Simulation summary

- Cl1 H2 O2 Tb1 (P21/m): DFT (r2SCAN) in-plane electron effective mass 1.2 m_e, electron DOS effective mass 1.1 m_e, 300 K effective density of conduction-band states NC 2.8e+19 cm⁻³, energy of the next conduction band above the lowest one 0.77 eV, hole effective mass mp* 1.7 m_e, in-plane hole mass 1.3 m_e
- Ag1 Br4 Li1 (C2/c): r2SCAN+rVV10 in-plane electron effective mass 1.6 m_e, electron DOS effective mass 6.5 m_e, 300 K effective density of conduction-band states NC 4.2e+20 cm⁻³, energy of the next conduction band above the lowest one 0.00 eV, hole effective mass mp* 1.5 m_e, in-plane hole mass 1.8 m_e
- F58 P6 Pb3 Xe11 (C2/m): r2SCAN+rVV10 in-plane electron effective mass 1.2 m_e, electron DOS effective mass 1.4 m_e, 300 K effective density of conduction-band states NC 4.2e+19 cm⁻³, energy of the next conduction band above the lowest one 0.00 eV, hole effective mass mp* 6.3 m_e, in-plane hole mass 4.4 m_e
- NaNpCl6 (C2/m): r2SCAN+rVV10 in-plane electron effective mass 7.3 m_e, electron DOS effective mass 5.2 m_e, 300 K effective density of conduction-band states NC 2.9e+20 cm⁻³, separation between the lowest conduction band and the next one of the same spin 0.01 eV, absolute energy difference between the majority- and minority-spin conduction band edges 0.75 eV, hole effective mass mp* 6.7 m_e